Computed values

crystal & symmetry & system & method & remark & result \\
\hline
AuBa$_{2}$GaN & P2$_{1}$/m & - & r²SCAN+rVV10 & - & shear modulus 14.0 GPa; modulus of elasticity 37.3 GPa; Poisson's ratio 0.33; mass per unit volume 7.03 g/cc; B 33.3 GPa; A^U 0.96 \\
BBePS & Pmm2 & - & HSE06 hybrid DFT & - & calculated min. direct gap 1.22 eV; mass per unit volume 2.64 g/cc \\
aluminum orthovanadate (AlVO$_{4}$) & C2/m & (001) facet, 6.0 Å thick film & r2SCAN meta-GGA & - & surface electron affinity χ 4.65 eV \\
film of orthorhombic InGaN$_{2}$(010) [wurtzite (10-10)] on orthorhombic SrGd$_{2}$O$_{4}$(101) & - & - & r²SCAN+rVV10 with HSE06 band edges & 4f levels left out & hole barrier from InGaN$_{2}$ into SrGd$_{2}$O$_{4}$ 2.04 eV; electron barrier from SrGd$_{2}$O$_{4}$ into InGaN$_{2}$ -1.46 eV \\
1L WSi$_{2}$N$_{4}$ contacted by Pt(100) & - & - & r²SCAN+rVV10 with HSE06 band edges & this method failed a lab check: a barrier's change between two contacts, against spectra & electron Schottky barrier 1.88 eV; hole Schottky barrier 0.814 eV \\
AmO$_{4}$Sr$_{2}$ & Pbam & - & r2SCAN meta-GGA & - & E$_{form}$ -3.08 eV atom⁻¹ \\
InMg$_{3}$N & Pm$\bar{3}$m & - & r2SCAN meta-GGA & - & E$_{form}$ -0.43 eV atom⁻¹ \\
Ca$_{3}$N$_{6}$Ti$_{2}$V & P2$_{1}$/m & double counting: fixed, bands: pbesol, kelvin: 600 & PBEsol+DMFT at 600 K with a fixed double counting, paramagnetic & - & E$_{g}$ (DMFT, paramagnetic) 0.0 eV; DMFT mass enhancement 1.39; Sommerfeld constant per formula unit calculated within DMFT 7.2 mJ/(mol K²); maximum single-axis long-lived local moment of the paramagnetic phase from DMFT 0.32 μ_B; maximum instantaneous local moment along a single axis (DMFT) 1.66 μ_B \\